DFT results

At the r2SCAN+U level, NiMo2O6 [Pbcn] shows a net magnetization of 0.00 μB/atom.